Q: What does WC give for SrAlZn2Ga [Imm2]?
A: The formation energy is -0.34 eV per atom.

Task: estimate the r2SCAN result for YNiIn [Pnma].
Answer: electrons per atom (filled shells, Y 4d) 2.1, band centre from the Fermi level (filled shells, Y 4d) -2.20 eV, electrons per atom (filled shells, Ni 3d) 8.9, band centre from the Fermi level (filled shells, Ni 3d) -1.77 eV, electrons per atom (filled shells, In 5s) 1.2 and band centre from the Fermi level (filled shells, In 5s) -6.12 eV

Task: estimate the r2SCAN result for BaZnSi3O8 [P-1].
Answer: bulk modulus 82 GPa

Task: estimate the r2SCAN result for La3Au4Zn2 [Amm2].
Answer: colour CIELAB (L*) 81, colour CIELAB (a*) 0.00, colour CIELAB (b*) 13 and colour CIELAB (C*) 13

Q: What does LDA give for Sr2AgZn [Amm2]?
A: The density of states within about 0.2 eV of the Fermi level is 0.651 states/eV per atom, the mean Fermi velocity is 4.291 10⁵ m/s, the Drude plasma energy (mean over directions) is 3.978 eV and the resistivity times mean free path, ρλ (mean over directions) is 18.31 10⁻¹⁶ Ω m².

Q: What does r2SCAN + SOC give for MgPd2PtO6 [Cmmm] (remark: The undoped crystal's own electrons and holes change the coefficient by 10 μV/K or more up to 10²⁰ per cm³ at 300 K, up to 10²⁰ at 600 K and up to 10²¹ at 900 K, and the second set's often at heavier doping and lower temperature too. Those values hang on the gap, and on giving electrons and holes the same relaxation time. r2SCAN usually makes a gap too narrow. HSE06 gives these bands a gap of 0.32 eV)?
A: The undoped conductivity over relaxation time (a, 300 K) is 1.3 ×10¹⁸ per Ω m s, the undoped conductivity over relaxation time (a, 600 K) is 3.4 ×10¹⁸ per Ω m s, the undoped conductivity over relaxation time (a, 900 K) is 5.2 ×10¹⁸ per Ω m s, the undoped conductivity over relaxation time (b, 300 K) is 0.38 ×10¹⁸ per Ω m s, the undoped conductivity over relaxation time (b, 600 K) is 1.3 ×10¹⁸ per Ω m s and the undoped conductivity over relaxation time (b, 900 K) is 2.6 ×10¹⁸ per Ω m s.

Task: estimate the r2SCAN+rVV10 result for MoNi2ZnP3 [P3].
Answer: formation energy -0.44 eV per atom

Task: estimate the r2SCAN+rVV10 result for the AlF3(01-12) [R-3c]/Ni(100) [Fm-3m] interface (remark: this method missed its lab check).
Answer: static permittivity of the film's bulk crystal along the normal 4.84 and electronic permittivity of the film's bulk crystal along the normal 1.98

Task: estimate the r2SCAN + SOC result for silver selenide [Pnma] (remark: The undoped crystal's own electrons and holes change the coefficient by 10 μV/K or more up to 10¹⁹ per cm³ at 300 K, up to 10²⁰ at 600 K and up to 10²⁰ at 900 K, and the second set's often at heavier doping and lower temperature too. Those values hang on the gap, and on giving electrons and holes the same relaxation time. r2SCAN usually makes a gap too narrow. HSE06 gives these bands a gap of 0.28 eV).
Answer: undoped Seebeck coefficient (c, 300 K) 60 μV/K, undoped Seebeck coefficient (c, 600 K) 93 μV/K and undoped Seebeck coefficient (c, 900 K) 86 μV/K

Task: estimate the r2SCAN+rVV10 result for Li4I2BrCl [Pmn2_1].
Answer: electron mass (along c) 0.39 m_e, electron mass (along b) 0.41 m_e and electron mass (along a) 0.47 m_e

Task: estimate the r2SCAN result for Sc4NiGe8 [Pmm2].
Answer: mean interband ε2 from 800 to 2500 nm 39

Task: estimate the r2SCAN result for Co2CrS4 [Imma].
Answer: hole mass (along b) 0.32 m_e and hole mass (along a) 0.65 m_e